Calculated properties

| Compound | Symmetry | Functional | Spin contribution to the Eu magnetic moment [μB] |
|---|---|---|---|
| EuAuSb | P6_3/mmc | PBE0 | 6.96 |
| K2EuSiSe5 | P2_1/c | r²SCANh | 6.92 |
| Eu2ZnGe2OS6 | P-42_1m | r²SCAN+rVV10 | 6.79 |